First-principles data

monoclinic Ta2NiRh in P2/m, 4 + 4 superlattice / DFT-r2SCAN / density of states within about 0.4 eV of the Fermi level 0.893 states/eV per atom
Sn5GeSi3C3 in Cm / DFT-r2SCAN / density of states within about 0.4 eV of the Fermi level 0.089 states/eV per atom / highest zone-centre vibration of the computed cell 575.8 cm⁻¹ / energy of mixing from Ge2SiC and Sn2SiC in the R3m structure -44.48 meV/atom
inverse Heusler Fe2CoGe / DFT-r2SCAN / density of states within about 0.4 eV of the Fermi level 0.583 states/eV per atom / spin polarisation near the Fermi level -26.03 % / largest spin moment on one atom 2.784 μB
orthorhombic Fe3MnB2 in Fmm2 / DFT-r2SCAN / density of states within about 0.4 eV of the Fermi level 0.517 states/eV per atom / spin polarisation near the Fermi level -21.35 % / largest spin moment on one atom 2.729 μB
CaCu2O3 in Pmmn / r²SCAN+rVV10+SOC / density of states within about 0.4 eV of the Fermi level 0.275 states/eV per atom
trigonal Ta2Nb3HfC6 in P3m1 / DFT (LDA) / density of states within about 0.4 eV of the Fermi level 0.320 states/eV per atom
Sc2AsBi in R-3m / vdW-DF3-opt2 / density of states within about 0.4 eV of the Fermi level 0.282 states/eV per atom
monoclinic GaAlNSb in Cm, Cm order with 50% unlike pairs / DFT-r2SCAN (remark: doubtful: a label or description may not fit the structure that was computed) / density of states within about 0.4 eV of the Fermi level 0.179 states/eV per atom / energy relative to the Pmc21 order 22.02 meV/atom
tetragonal Sc3Co2Pd in P4/mmm / DFT-HSE06 / density of states within about 0.4 eV of the Fermi level 0.349 states/eV per atom / spin polarisation near the Fermi level 36.62 % / largest spin moment on one atom 1.552 μB
trigonal TaMo3S2Se4Te2 in P3m1 / HSE06+D3(BJ) / density of states within about 0.4 eV of the Fermi level 0.231 states/eV per atom
trigonal NbW4AlN6 in P3m1 / DFT-HSE06 / density of states within about 0.4 eV of the Fermi level 0.500 states/eV per atom
Ta5Mo3 in I4mm / TM / density of states within about 0.4 eV of the Fermi level 0.900 states/eV per atom
monoclinic TaWMo2Se8 in Cm, neutral Se vacancy defect (site 8 of 8), 24-atom cell / rVV10 / density of states within about 0.4 eV of the Fermi level 0.232 states/eV per atom
monoclinic In2Ga2ZnCuO8 in Pm, +1% uniaxial strain along [010] / DFT-PBEsol / density of states within about 0.4 eV of the Fermi level 0.161 states/eV per atom / spin polarisation near the Fermi level -81.27 % / largest spin moment on one atom 0.610 μB / energy relative to the unstrained cell 0.281 meV/atom / uniaxial stress, positive in tension 1.068 GPa
tetragonal Pb2NiO3F in P4/nmm / DFT-PBEsol (remark: doubtful: the cells may be in different spin or electronic states, so their differences needn't come from the stated change) / density of states within about 0.4 eV of the Fermi level 0.250 states/eV per atom / spin polarisation near the Fermi level -0.27 %
ScGe3BiTe6 in R3m, at 2 GPa / DFT (LDA) (remark: doubtful: the average over energy may be far from the value at the Fermi level itself, and can even change the other way) / density of states within about 0.4 eV of the Fermi level 0.287 states/eV per atom
tetragonal Sc3In2Sn in P4/mmm / DFT-r2SCAN / density of states within about 0.4 eV of the Fermi level 0.881 states/eV per atom / highest zone-centre vibration of the computed cell 241.1 cm⁻¹
GeSn3S6Te2 in P3m1 / r²SCAN+D3(BJ) / density of states within about 0.4 eV of the Fermi level 0.235 states/eV per atom
Mn2FeCo in I-4m2 / DFT-PBEsol (remark: doubtful) / density of states within about 0.4 eV of the Fermi level 1.121 states/eV per atom / spin polarisation near the Fermi level 7.33 % / largest spin moment on one atom 1.736 μB
SrNi2Al9 in P6/mmm / DFT-PBEsol / density of states within about 0.4 eV of the Fermi level 0.349 states/eV per atom
orthorhombic La2NiO4 in Cmce, Eu-on-La substitution, 25% Eu / DFT-PBEsol / density of states within about 0.4 eV of the Fermi level 0.821 states/eV per atom / spin polarisation near the Fermi level 67.79 % / net spin moment of the cell 8.235 μB / largest spin moment on one atom 6.409 μB
tetragonal In10Sn4Bi in I4/m, Si-on-In substitution (8-fold site), 1 in 20 / DFT-PBEsol / density of states within about 0.4 eV of the Fermi level 0.457 states/eV per atom
cubic ScNi2 in Fd-3m / LAK / density of states within about 0.4 eV of the Fermi level 0.765 states/eV per atom
tetragonal Nb3Rh in P4/mmm, neutral Nb vacancy defect (next to 8 Nb), 32-atom cell / DFT-HSE06 / density of states within about 0.4 eV of the Fermi level 0.673 states/eV per atom
orthorhombic NiSi2 in Pnnm / MS-PBEl / density of states within about 0.4 eV of the Fermi level 0.302 states/eV per atom
TaMo2B2 in P4/mbm / rev-vdW-DF2 / density of states within about 0.4 eV of the Fermi level 0.471 states/eV per atom
monoclinic SrAuSbSe3 in P2_1/m / HSEsol / density of states within about 0.4 eV of the Fermi level 0.068 states/eV per atom
tetragonal IrNiCuAl2Ga in I4mm / DFT-r2SCAN / density of states within about 0.4 eV of the Fermi level 0.268 states/eV per atom / energy of mixing from IrNiCuAl3 and IrNiCuGa3 in the P4mm structure 22.66 meV/atom
orthorhombic Mg8AuAl2 in Immm, neutral Au vacancy defect, 44-atom cell / DFT-r2SCAN / density of states within about 0.4 eV of the Fermi level 0.335 states/eV per atom
hexagonal Sc3Rh2In3 in P-62m, Ag-on-Rh substitution, 1 in 6 / r²SCAN+SOC / density of states within about 0.4 eV of the Fermi level 0.557 states/eV per atom
tetragonal ZrTiN2 in P4mm, neutral Zr-on-Ti antisite (site 3 of 3), 48-atom cell / v2-sregTM / density of states within about 0.4 eV of the Fermi level 0.392 states/eV per atom
orthorhombic Ir3Rh3TiAl in Fmmm / vdW-DF3-opt1 / density of states within about 0.4 eV of the Fermi level 0.822 states/eV per atom